DFT results

| Formula | Space group | Theory | Result |
|---|---|---|---|
| YMg₉Cu₂ | I4₁/amd, No. 141 | DFT (r2SCAN) | ⟨V_Bader⟩(Y) 23.3 Å3; ⟨V_Bader⟩(Mg) 11.6 Å3; ⟨V_Bader⟩(Cu) 53.0 Å3 |
| BaZnAs2 | Cmcm | r2SCAN+rVV10 | ⟨V_Bader⟩(Ba) 26.2 Å3; ⟨V_Bader⟩(Zn) 15.0 Å3; ⟨V_Bader⟩(As) 27.6 Å3 |
| ScHfMo₄ | F4̄3m, No. 216 | DFT (r2SCAN) | ⟨V_Bader⟩(Sc) 11.0 Å3; ⟨V_Bader⟩(Hf) 15.8 Å3; ⟨V_Bader⟩(Mo) 20.3 Å3 |
| Ni4InSi | Pmc21 | DFT (r2SCAN) | ⟨V_Bader⟩(Ni) 11.9 Å3; ⟨V_Bader⟩(In) 14.7 Å3; ⟨V_Bader⟩(Si) 11.0 Å3 |